First-principles data

crystal  space group  theory  magnetization M [μB/atom]  lab value
CrAs  P63/mmc  r²SCAN  0.00  CrAs (zincblende, F-43m): saturation moment per atom = 1.5 μB (film, 300 K, epitaxial on GaAs(001), field in plane, SQUID magnetometry)